DFT results

We ran r2SCAN on rhombohedral SrAg2Au (space group R3m, No. 160) and found that its formation energy relative to the convex hull is 71 meV/atom, its E_coh per atom is 3.10 eV per atom, its density of states at the Fermi level is 0.31 per eV per atom, its unrenormalised electronic heat capacity coefficient is 2.96 mJ/(mol K²), its density ρ is 8.45 g/cc and its ΔHf (incl. SOC) is -0.358 eV per atom. We ran PET-OMAD-S (machine-learned potential) on BaPd5 (space group P6/mmm) and found that its softest optical mode frequency at q = 0 (negative if unstable) is 63.55 1/cm, its direction-averaged CLTE at 300 K is 12.15 ×10⁻⁶ K⁻¹, its Grüneisen γ(300 K) is 1.922, its constant-pressure heat capacity (Cp) at 300 K is 147.54 J/(mol K) and its third-law entropy at 298.15 K is 241.50 J/(mol K). When AcMg2Au (space group Cmcm) is calculated with r2SCAN, the formation energy relative to the convex hull is 0.0 meV/atom, the E_coh per atom is 3.13 eV per atom, the density of states at the Fermi level is 0.60 per eV per atom, the unrenormalised electronic heat capacity coefficient is 5.64 mJ/(mol K²), the density ρ is 7.46 g/cc and the ΔHf (incl. SOC) is -0.553 eV per atom. We ran r2SCAN on trigonal CaPtRhO6 (space group P-31c, No. 163) and found that its formation energy relative to the convex hull is 80 meV/atom, its E_coh per atom is 4.60 eV per atom, its density of states at the Fermi level is 0.12 per eV per atom, its unrenormalised electronic heat capacity coefficient is 2.61 mJ/(mol K²), its density ρ is 6.27 g/cc and its ΔHf (incl. SOC) is -1.254 eV per atom. We ran r2SCAN on orthorhombic Y4Ru3Pt (space group Pmmm, No. 47) and found that its formation energy relative to the convex hull is 15 meV/atom, its E_coh per atom is 5.70 eV per atom, its density of states at the Fermi level is 0.47 per eV per atom, its unrenormalised electronic heat capacity coefficient is 8.80 mJ/(mol K²), its density ρ is 8.92 g/cc and its ΔHf (incl. SOC) is -0.563 eV per atom. We ran r2SCAN on rhombohedral KLi6BiO6 (space group R-3m, No. 166) and found that its constant-volume heat capacity at 50 K is 29 J/(mol K), its constant-volume heat capacity at 100 K is 81 J/(mol K), its constant-volume heat capacity at 200 K is 195 J/(mol K), its constant-volume heat capacity at 298 K is 259 J/(mol K), its constant-volume heat capacity at 600 K is 322 J/(mol K) and its constant-volume heat capacity at 1000 K is 339 J/(mol K). When monoclinic AuSn4SeS2 (space group P2/m, No. 10) is calculated with r2SCAN, the formation energy relative to the convex hull is 113 meV/atom, the E_coh per atom is 3.39 eV per atom, the density of states at the Fermi level is 0.29 per eV per atom, the unrenormalised electronic heat capacity coefficient is 5.44 mJ/(mol K²), the density ρ is 6.97 g/cc and the ΔHf (incl. SOC) is -0.272 eV per atom. When tetragonal Ba3Fe2O5Te (space group P4/mmm, No. 123) is calculated with r2SCAN, the constant-volume heat capacity at 50 K is 66 J/(mol K), the constant-volume heat capacity at 100 K is 140 J/(mol K), the constant-volume heat capacity at 200 K is 213 J/(mol K), the constant-volume heat capacity at 298 K is 241 J/(mol K), the constant-volume heat capacity at 600 K is 265 J/(mol K) and the constant-volume heat capacity at 1000 K is 271 J/(mol K). When SrLuCuS3 (space group Cmcm) is calculated with r2SCAN, the softest optical mode frequency at q = 0 (negative if unstable) is 48.79 1/cm, the direction-averaged CLTE at 300 K is 14.21 ×10⁻⁶ K⁻¹, the Grüneisen γ(300 K) is 1.470, the constant-pressure heat capacity (Cp) at 300 K is 142.02 J/(mol K) and the third-law entropy at 298.15 K is 201.18 J/(mol K). When monoclinic ZrRu2TaN4 (space group P2/m, No. 10) is calculated with PBEsol+DMFT, the electronic specific heat coefficient is 8.224 mJ/(mol K²). When cubic Ba2MgTaO6 (space group Fm-3m, No. 225) is calculated with r2SCAN, the formation energy relative to the convex hull is 77 meV/atom, the E_coh per atom is 6.10 eV per atom, the density of states at the Fermi level is 0.48 per eV per atom, the unrenormalised electronic heat capacity coefficient is 11.3 mJ/(mol K²), the density ρ is 6.94 g/cc and the ΔHf (incl. SOC) is -3.016 eV per atom. When non-crystalline B24Fe65Ni11 is calculated with r2SCAN (remark: a learned potential made the glass), the vibrational entropy at 300 K is 2.93 k_B per atom and the zero-point energy is 50.5 meV/atom. We ran PBEsol+DMFT on cubic CrAl (space group Fd-3m, No. 227) and found that its electronic specific heat coefficient is 0.856 mJ/(mol K²). When trigonal BaGaSb (space group P3m1, No. 156) is calculated with PBEsol, the softest optical mode frequency at q = 0 (negative if unstable) is 100.2 1/cm, the direction-averaged CLTE at 300 K is 16.49 ×10⁻⁶ K⁻¹, the Grüneisen γ(300 K) is 1.467, the constant-pressure heat capacity (Cp) at 300 K is 74.64 J/(mol K) and the third-law entropy at 298.15 K is 134.58 J/(mol K). We ran r2SCAN+rVV10 on monoclinic PtGeS3 (space group C2/m, No. 12) and found that its constant-volume heat capacity at 50 K is 28.5 J/(mol K), its constant-volume heat capacity at 100 K is 58.0 J/(mol K), its constant-volume heat capacity at 200 K is 95.0 J/(mol K), its constant-volume heat capacity at 298 K is 109.0 J/(mol K), its constant-volume heat capacity at 600 K is 120.5 J/(mol K) and its constant-volume heat capacity at 1000 K is 123.0 J/(mol K). We ran r2SCAN+rVV10 on monoclinic TiNbSe4 (space group P2/m, No. 10) and found that its formation energy relative to the convex hull is 37 meV/atom, its E_coh per atom is 4.87 eV per atom, its density of states at the Fermi level is 0.41 per eV per atom, its unrenormalised electronic heat capacity coefficient is 5.82 mJ/(mol K²) and its density ρ is 5.58 g/cc. We ran PBEsol+DMFT on tetragonal La2Ni3ZnSb4 (space group P-4m2, No. 115) and found that its electronic specific heat coefficient is 10.43 mJ/(mol K²). When monoclinic CaO2 (space group C2/c, No. 15) is calculated with r2SCAN, the direction-averaged CLTE at 300 K is 11.23 ×10⁻⁶ K⁻¹, the Grüneisen γ(300 K) is 1.295, the constant-pressure heat capacity (Cp) at 300 K is 60.48 J/(mol K) and the third-law entropy at 298.15 K is 59.34 J/(mol K). When tetragonal V4CrPt5 (space group P4/mmm, No. 123) is calculated with r2SCAN, the formation energy relative to the convex hull is 35 meV/atom, the E_coh per atom is 5.66 eV per atom, the density of states at the Fermi level is 0.61 per eV per atom, the unrenormalised electronic heat capacity coefficient is 14.4 mJ/(mol K²), the density ρ is 14.37 g/cc and the ΔHf (incl. SOC) is -0.597 eV per atom. We ran PBEsol+DMFT on orthorhombic ScTiFe2Re2 (space group Imm2, No. 44) and found that its electronic specific heat coefficient is 40.296 mJ/(mol K²). As measured, Mo2C (orthorhombic, Pbcn) has a standard entropy of 65.8 J/(mol K) (298 K). When trigonal Mo2C (space group P-31m, No. 162) is calculated with r2SCAN, the S_vib at 50 K is 3.6 J/(mol K), the S_vib at 100 K is 18.0 J/(mol K), the S_vib at 200 K is 45.9 J/(mol K), the S_vib at 298 K is 67.8 J/(mol K), the S_vib at 600 K is 113.4 J/(mol K) and the S_vib at 1000 K is 150.0 J/(mol K). We ran r2SCAN on monoclinic Rh6BSb2 (space group C2/m, No. 12) and found that its formation energy relative to the convex hull is 0.0 meV/atom, its E_coh per atom is 5.23 eV per atom, its density of states at the Fermi level is 0.70 per eV per atom, its unrenormalised electronic heat capacity coefficient is 14.85 mJ/(mol K²), its density ρ is 11.09 g/cc and its ΔHf (incl. SOC) is -0.348 eV per atom. We ran r2SCAN on Ag3Sn co-doped with Pd (4 of 18 Ag sites) and Pb (1 of 6 Sn sites) (remark: it fails the test of stability) and found that its volumetric change from elements to compound is -6.51 %, its energy of formation ΔEf is -0.125 eV/atom and its decomposition energy (compound minus competing phases) is 0.072 eV/atom. When orthorhombic Hf2TiN (space group Immm, No. 71) is calculated with r2SCAN, the formation energy relative to the convex hull is 60 meV/atom, the E_coh per atom is 6.57 eV per atom, the density of states at the Fermi level is 0.45 per eV per atom, the unrenormalised electronic heat capacity coefficient is 4.24 mJ/(mol K²), the density ρ is 10.72 g/cc and the ΔHf (incl. SOC) is -1.025 eV per atom.